F6Rb2Sn (P-3m1), at the lattice parameters of Rb2GeF6; PBE; calculated lowest direct band-gap energy E_dir 5.337 eV
F5LiMn2 (Cmcm); r2SCAN+U; ΔH_f -2.96 eV atom⁻¹
AlF4K (P-62m); at 0 K, r2SCAN; maximum clamped Pockels coefficient r^S 2.43 pm/V; clamped Pockels figure of merit n³r maximised over direction 6.2 pm/V; maximum clamped n³r/ε (ε along the applied field) 0.62 pm/V
ordered AlP0.5As0.5 (P3m1), (11-20)-plane biaxial strain: -2.4%; PBEsol; cell length a 3.882 Å; length of lattice vector c 6.308 Å; mass density 3.158 g/cm^3; mean nearest-neighbour distance 2.363 Å; distance from phosphorus to the closest atom in its first coordination shell 2.345 Å; longest P–X distance (X = first-shell neighbor) 2.381 Å